DFT results

With r²SCAN, we obtain for Pd₅InAs [P4/mmm] a resistivity at 300 K with current parallel to a of 15 μΩ cm and a ρ (I ∥ c) at 300 K of 9.8 μΩ cm.
Calculations on CrAs [P63/mmc] with GGA-PBEsol yield a resistivity at 300 K with current parallel to a of 57 μΩ cm and a ρ (I ∥ c) at 300 K of 51 μΩ cm.
Calculations on Co2Al2Si [P-3m1] with r²SCAN yield a resistivity at 300 K with current parallel to a of 10 μΩ cm and a ρ (I ∥ c) at 300 K of 16 μΩ cm.
With PBEsol with spin–orbit coupling, we obtain for CaSn [Cmcm] a resistivity at 300 K with current parallel to a of 38 μΩ cm, a b-axis resistivity at 300 K of 64 μΩ cm and a ρ (I ∥ c) at 300 K of 32 μΩ cm.
Calculations on EuOs₂P₂ [I4/mmm] with GGA-PBEsol yield a resistivity at 300 K with current parallel to a of 24 μΩ cm and a ρ (I ∥ c) at 300 K of 10 μΩ cm.
With r²SCAN, we obtain for DyRu₂Si₂ [I4/mmm] a resistivity at 300 K with current parallel to a of 19 μΩ cm and a ρ (I ∥ c) at 300 K of 11 μΩ cm.
Calculations on WGe₂ [Pnma] with PBEsol with spin–orbit coupling yield a resistivity at 300 K with current parallel to a of 65 μΩ cm, a b-axis resistivity at 300 K of 36 μΩ cm and a ρ (I ∥ c) at 300 K of 48 μΩ cm.
Calculations on eta-AuSn₄ [Ccce] with r²SCAN yield a resistivity at 300 K with current parallel to a of 30 μΩ cm, a b-axis resistivity at 300 K of 33 μΩ cm and a ρ (I ∥ c) at 300 K of 33 μΩ cm.